Computed values

Crystal  Space group  Theory  Result
Zn4La3Mg  R-3m, #166  PET-OMat-S (machine-learned potential)  conventional cell volume (hexagonal axes, 24 atoms) 600.5 Å³
Pb2Mg2Cs4As3P  Fmm2, #42  DFT (r2SCAN)  conventional cell volume (48 atoms) 1661 Å³
EuSr2I4Cl2  C2/c, #15  DFT-PBE  volume of the unit cell (36 atoms) 1765 Å³
Y2HfRh2  P4/mbm  DFT-PBEsol  conventional cell volume 208.9 Å³; number of formula units Z 2; volume per atom 20.89 Å³
FeO  Immm, #71  r2SCAN+U  unit cell volume (4 atoms) 40.84 Å³
hexagonal GeSb4Te7  -  DFT (LDA)  volume of the unit cell (12 atoms) 365.3 Å³
AuNaK2O2  Ibam, #72  DFT (r2SCAN)  cell volume 437.3 Å³; number of atoms in the cell 24
Al4NiPtRh2  R-3m, #166  optB88-vdW  volume of the conventional unit cell (hexagonal axes, 24 atoms) 328.9 Å³; volume per atom 13.70 Å³
InRh2Np2  P4/mbm, #127  DFT (r2SCAN)  unit cell volume 212.5 Å³; number of formula units Z 2; volume per atom 21.25 Å³
Ga5AlP2Sb4  C2  DFT-PBEsol  volume of the conventional unit cell 611.2 Å³; number of formula units Z 2
SnAg2Au  Fm-3m, #225  SCAN  unit cell volume 300.6 Å³; number of atoms in the cell 16; volume per atom 18.79 Å³
Sn2Al4FeSc2  I4/mmm, #139  vdW-DF-cx  volume of the conventional unit cell 335.9 Å³; number of atoms in the cell 18
RbV3F10  Pmma  PBE+U  unit cell volume (Z = 2) 384.2 Å³
Ba3Pd3GaSi2Ge6  Fmm2  DFT (r2SCAN)  conventional cell volume (Z = 4) 1282 Å³
PbSnCu4Se6  Cm, #8  HSEsol+SOC  volume of the conventional unit cell (Z = 2) 553.6 Å³; volume per atom 23.06 Å³
MgNaKGeO4  Pc, #7  DFT (r2SCAN)  unit cell volume 230.7 Å³; number of formula units Z 2; volume per atom 14.42 Å³
SbO(AsO4)  Pnma  r2SCAN+rVV10  volume of the conventional unit cell 362.6 Å³; number of formula units Z 4
PtZr4Si  P4/nbm, #125  DFT (r2SCAN)  unit-cell volume 239.6 Å³; number of atoms in the cell 12; volume per atom 19.97 Å³
Bi2AuHgAs2  Pm, #6  DFT-PBEsol  unit-cell volume 145.2 Å³; number of atoms in the cell 6; volume per atom 24.19 Å³
PtBe12  I4/mmm, #139  DFT (LDA)  conventional cell volume (Z = 2) 205.0 Å³
AuYS2  R-3m, #166  WC  conventional cell volume (hexagonal axes) 312.6 Å³; number of atoms in the cell 12
SnPbS2  P2_1/c, #14  SevenNet-0 (machine-learned potential)  cell volume V (Z = 4) 428.2 Å³
Zn3Ag2Pt  P4/mmm, #123  DFT (r2SCAN)  cell volume 90.45 Å³; number of formula units Z 1; volume per atom 15.08 Å³
Sn4SSeTe2  C2/m, #12  DFT-PBE  volume of the unit cell (16 atoms) 470.5 Å³
C18H10FeN6Pd  Pnnm  r2SCAN+rVV10  volume of the unit cell 847.4 Å³; number of atoms in the cell 72; volume per atom 11.77 Å³
WTiSi4  Cmmm, #65  DFT-PBEsol  volume of the conventional unit cell 163.0 Å³; number of atoms in the cell 12; volume per atom 13.59 Å³
Sr9Te2Se  C2/m, #12  DFT-PBEsol  volume of the conventional unit cell 1085 Å³; number of formula units Z 2
Ga3AlSb4  P-43m, #215  DFT-PBEsol  unit-cell volume 229.4 Å³; number of formula units Z 1; volume per atom 28.67 Å³
Cu3MgGe2O8  P43212  r2SCAN+U  unit cell volume (56 atoms) 577.9 Å³
laitakarite (Bi4Se3)  R-3m, #166  DFT-PBEsol  unit-cell volume (hexagonal axes) 621.8 Å³; number of formula units Z 3; volume per atom 29.61 Å³
Mn4Ti6ZrHf  I4/mmm, #139  HISS  volume of the conventional unit cell 370.7 Å³; number of formula units Z 2
PdRh2Si2  P4/mbm, #127  DFT (LDA)  volume of the unit cell (10 atoms) 130.2 Å³